Simulation summary

r²SCAN predicts that orthorhombic Ba2VN3 [Cmce, #64] has a highest mode slope of 6.0 cm-1/GPa, a highest mode Gruneisen parameter of 0.53, a least Gruneisen parameter of modes from 50 cm-1 of -4.9 and a bulk modulus of 80 GPa. r²SCAN gives monoclinic beryllium diphosphide (BeP2) [C2/c, #15] a highest mode slope of 8.7 cm-1/GPa, a highest mode Gruneisen parameter of 1.23, a least Gruneisen parameter of modes from 50 cm-1 of -0.6 and a bulk modulus of 95 GPa. r²SCAN predicts that hexagonal ScFe6Sn6 [P6/mmm, #191] has a highest mode slope of 4.4 cm-1/GPa, a highest mode Gruneisen parameter of 1.83, a least Gruneisen parameter of modes from 50 cm-1 of 1.13 and a bulk modulus of 106 GPa. r²SCAN gives C49 HfSi2 [Cmcm] a highest mode slope of 4.2 cm-1/GPa, a highest mode Gruneisen parameter of 1.21, a least Gruneisen parameter of modes from 50 cm-1 of 1.08 and a bulk modulus of 132 GPa. r²SCAN+rVV10 predicts that monoclinic potassium tetrabromozincate (K2ZnBr4) [P21, #4] has a highest mode slope of 8.7 cm-1/GPa, a highest mode Gruneisen parameter of 0.55, a least Gruneisen parameter of modes from 50 cm-1 of 0.2 and a bulk modulus of 14 GPa. r²SCAN+rVV10 gives monoclinic AgZnGaSe3 [Cm, #8] a highest mode slope of 5.6 cm-1/GPa, a highest mode Gruneisen parameter of 1.28, a least Gruneisen parameter of modes from 50 cm-1 of -1.1 and a bulk modulus of 63 GPa.